Computed values

When HfAl5 (Cmmm) is calculated with r2SCAN, the lattice parameter a is 4.023 Å, the length of lattice vector b is 12.58 Å, the unit-cell edge length c is 3.951 Å, the density ρ is 5.205 g/cm3, the mean nearest-neighbour (NN) spacing is 2.820 Å and the minimum first-shell coordination distance d_min of Hf is 2.819 Å.